As₂MnNaO₇ in C2 / r2SCAN+U shifted to the HSE06 gap / computed onset above band gap 0.55 eV / onset of direct absorption at 10 per μm 3.19 eV / direct absorption at 589 nm 0.00 per μm / efficiency of an ideal solar cell 0.5 μm thick by direct absorption 3.4 %
wurtzite HgS / PET-OMAD-S (machine-learned potential) / energy of formation -0.19 eV/atom; vs experiment: HgS (P3121): formation enthalpy = -58.16 kJ/mol, or -0.3014 eV/atom (298 K, red form)
Fe₂Si in P-62m, (11-20) slab, outermost layer 2 Fe, subsurface Fe / r2SCAN / work function 4.53 eV
F₆MnSi in R-3, (01-12) slab, outermost layer F, subsurface 2 F / r2SCAN+U / moment within spheres of topmost atoms (Mn) 4.23 μB
Ge₃O₈Ti in P-4m2 / PBEsol / volume 21.8 Å³/atom
Ga₁₆Rh₇Zr₆ in Fm-3m / r2SCAN / energy of formation -0.71 eV/atom
KSb in P2₁/c / r2SCAN and r2SCAN+rVV10 / highest polar longitudinal frequency 162 cm-1
InP₃Si in Pnma, conduction-band electrons / r2SCAN + SOC (remark: The undoped crystal's own electrons and holes change the coefficient by 10 μV/K or more up to 10¹⁸ per cm³ at 300 K, up to 10¹⁹ at 600 K and up to 10²⁰ at 900 K, and the second set's often at heavier doping and lower temperature too. Those values hang on the gap, and on giving electrons and holes the same relaxation time. r2SCAN usually makes a gap too narrow. HSE06 gives these bands a gap of 0.50 eV) / Seebeck coefficient at 600 K (doping 1e+18 per cm³) -60 μV/K / Seebeck coefficient at 600 K (doping 1e+19 per cm³) -175 μV/K / Seebeck coefficient at 600 K (doping 1e+20 per cm³) -198 μV/K / Seebeck coefficient at 600 K (doping 1e+21 per cm³) -77 μV/K
Sc4MgZn5 in P4/mmm / r2SCAN / plasma frequency 3.68 eV / rms Fermi velocity 3.82 ×10⁵ m/s / resistivity times mean free path 15.6 ×10⁻¹⁶ Ω m² / lowest plasma frequency 3.16 eV / highest plasma frequency 3.91 eV / resistivity times mean free path along best axis 13.9 ×10⁻¹⁶ Ω m²
film of In(101) on MgTiO₃(0001) / r2SCAN+rVV10 / shortest distance across 2.41 Å / interface dipole 0.720 eV
CrGaPt in Cm / r2SCAN / nearest neighbours (Pt–Ga) 2.61 Å / nearest neighbours (Cr–Ga) 2.64 Å / nearest neighbours (Cr–Cr) 2.66 Å
Ag₂Ba₄N in I4/mmm / r2SCAN / mean Bader basin volume (Ba) 32.8 Å³ / mean Bader basin volume (Ag) 52.5 Å³ / mean Bader basin volume (N) 19.9 Å³
VRh2Ir in Cmcm / r2SCAN / volume 13.5 Å³/atom
ilmenite-type LiNbO₃, O interstitial (Oᵢ) / r2SCAN with HSE06 band edges / transition level above valence band (+1/0) 1.56 eV / transition level below conduction band (+1/0) 3.94 eV / transition level above valence band (0/-2) 3.48 eV / transition level below conduction band (0/-2) 2.02 eV
RhScY in Pnma / r2SCAN / mean interband ε2 from 800 to 2500 nm 32
film of PdH on SiGe(110) / r2SCAN with HSE06 band edges (remark: this method failed its lab check) / electron barrier 0.73 eV
CuNb₄Si in P4/mcc / r2SCAN / nearest neighbours (Cu–Cu) 2.51 Å / nearest neighbours (Si–Si) 2.51 Å / nearest neighbours (Nb–Si) 2.65 Å
GeO₅SrZr in C2/c / r2SCAN / electron mass (along b) 0.50 m_e / electron mass (at 3° from [101]) 0.56 m_e / electron mass (along [10−1]) 0.67 m_e
Ba2Mg4In3Sn in P-4m2 / r2SCAN / interband ε2 (3 eV) 14 / interband ε2 (5 eV) 3.5
AuB₅Pt₈ in C2/m / r2SCAN / energy of formation -0.16 eV/atom
C₇H₅AgN₄ in P2₁/c / r2SCAN+rVV10 / nearest neighbours (C–H) 1.08 Å / nearest neighbours (N–N) 1.31 Å / nearest neighbours (C–N) 1.34 Å / nearest neighbours (C–C) 1.39 Å / nearest neighbours (Ag–N) 2.25 Å
Al₂As₄Ca₃ in Pnnm, evaluated at temperature T = 600 K / r2SCAN / cubic forces at classical thermal displacements percent of harmonic 26 / four phonon percent of heat carrying phonons scattering 18 / tunnelling percent of conductivity 14
OSe₂Y₂ in Pnma / r2SCAN / energy of formation -2.80 eV/atom
AlY₂Zn₂ in P4/mbm / r2SCAN / energy of formation -0.44 eV/atom